First-principles data

| Crystal | Space group | Theory | Result |
|---|---|---|---|
| C2 S1 Sn1 Zr4 | P-6m2, #187 | r²SCAN | shear modulus of elasticity 99.1 GPa; Young's modulus 244 GPa; Poisson ratio 0.23; density 6.67 g cm⁻³; B 150 GPa; universal anisotropy factor A_U 0.05 |
| Cl4 Na1 O1 Ta1 | C2, #5 | r²SCAN+rVV10 | formation energy relative to the convex hull 14 meV per atom; cohesion energy 4.60 eV atom⁻¹; density 3.86 g cm⁻³; spin-orbit-corrected formation energy per atom -2.086 eV atom⁻¹ |
| La2Zn2Sn | P4/mbm | r²SCAN | imaginary part of the interband dielectric function at 3 eV 11; imaginary part of the interband dielectric function at 5 eV 6.4 |
| Hf1 Nb1 | Imma, #74 | r²SCAN | imaginary part of the interband dielectric function at 3 eV 17; imaginary part of the interband dielectric function at 5 eV 12 |
| Au1 La1 P2 Zn1 | P3m1, #156 | HSE | computed E_g^dir 0.45 eV; computed E_g (with SOC) 0.23 eV; computed min. direct gap (incl. SOC) 0.42 eV |
| Al11 Ti4 V9 | Cmmm, #65 | r²SCAN | formation enthalpy -0.28 eV atom⁻¹ |
| Au2Ni2V2O11 | C2/m | r²SCAN | max. atomic spin moment m_s 0.980 μ_B |
| Cl8 Cs1 Fe2 Ni1 | C2/m, #12 | r²SCAN+U+rVV10 | Ni quadrupolar coupling constant C_Q (absolute value) 6.19 MHz; highest nuclear quadrupole resonance frequency of nickel 3.12 MHz; zz component of the Fe electric-field-gradient tensor in its principal axis system 10.6 ×10²¹ V/m²; electric field gradient asymmetry η at the iron nucleus 0.39 |
| MoO3 on ZrNCl | - | HSE06 with r²SCAN's spin-orbit shift | computed band gap of ZrNCl 2.881 eV; computed band gap of MoO3 3.037 eV |
| Ga1 S3 Y1 | Ama2, #40 | HSE | high-frequency relative permittivity 4.79; refraction index 2.19; optical anisotropy Δn 0.283; reflectivity below the band gap 0.139; electronic polarizability 16.9 Å³ per formula unit |
| As2 Cu1 Sc1 | I4/mmm, #139 | r²SCAN | absorption cross section per particle volume (C_abs/V) for a small sphere immersed in water, 400 to 700 nm 14 μm²/μm³; absorption cross section per particle volume (C_abs/V) for a small sphere immersed in water, 700 to 1350 nm 4.9 μm²/μm³ |
| O3 P1 Rb1 | P21/c, #14 | r²SCAN | B_0 29 GPa |